Calculated properties

With HSE12, we obtain for Cd4Cu [I4/mmm] (on the lattice of Au4Cu) a theoretical energy gap of 0.0 eV. Calculations on a film of AlN(11-20) on AlP(110) with r²SCAN+rVV10 yield an ideal work of separation (W_sep) of 1.43 J/m², a minimum interfacial distance of 1.85 Å and a dipole potential step across the interface of -1.02 eV. Calculations on BaAuTe2 [I-42d] with r²SCAN+rVV10 yield a G-modulus of 8.1 GPa, a Young's modulus E of 23.0 GPa, a Poisson's ratio σ of 0.41, a crystal density of 7.50 g cm⁻³, a hydrostatic bulk modulus of 40.3 GPa and an A_U of 10. Calculations on a missing Ag atom in BaAgTeF [P4/nmm, tetragonal] (in the growth limit that most favours this defect) with r²SCAN+rVV10 with HSE06 band edges yield a defect formation energy at mid-gap of -0.49 eV. With r²SCAN, we obtain for Be13C5N2 [I-4m2] a magnetic moment per atom of 0.0 μ_B/atom. Calculations on LaY2InC [P4/mmm, tetragonal] with r²SCAN yield a volume of 26 Å^3/atom. Calculations on GdPd2Si2 (103) [I4/mmm, tetragonal] with r²SCAN yield a specific surface energy of 1.4 J/m². Calculations on α-silver(II) fluoride (001) [Pbca, orthorhombic] (F-terminated, with Ag beneath, from the bulk band edges) with r²SCAN yield a surface ionisation energy of 7.5 eV. Calculations on a neutral missing La atom (next to 1 La, 12 Ni and 3 Sc) in La3ScNi8 [Cm, monoclinic] (supercell of 36 atoms) with N12 yield a mean density of states in a window of roughly ±0.4 eV centred on E_F of 0.667 states/eV per atom. With r²SCAN, we obtain for a neutral missing Ir atom in NiAs-type IrSn (Ir-rich) a ΔE_f of 0.6 eV. Calculations on AgPSe [Pnma] with r²SCAN + SOC (remark: The undoped crystal's own electrons and holes change the coefficient by 10 μV/K or more up to 10²⁰ per cm³ at 300 K, up to 10²⁰ at 600 K and up to 10²¹ at 900 K, and the second set's often at heavier doping and lower temperature too. Those values, of which some even have their sign reversed, hang on the overlap, and on giving electrons and holes the same relaxation time. r2SCAN can close a real gap) yield an intrinsic S at T = 600 K (DOS scattering model) of -19 μV K⁻¹ and an intrinsic S at T = 900 K (DOS scattering model) of -44 μV K⁻¹. With r²SCAN + SOC, we obtain for conduction electrons in AlNbO4 (aluminum niobate) [C2/m, monoclinic] a S at carrier concentration 1e+18 cm⁻³ and T = 900 K of -753 μV K⁻¹, a S at carrier concentration 1e+19 cm⁻³ and T = 900 K of -554 μV K⁻¹, a S at carrier concentration 1e+20 cm⁻³ and T = 900 K of -357 μV K⁻¹ and a S at carrier concentration 1e+21 cm⁻³ and T = 900 K of -168 μV K⁻¹.